Computed values

r²SCAN run on CuAg5Zn4Ga2 [Pmm2, orthorhombic] finished: heat of formation = 0.00 eV per atom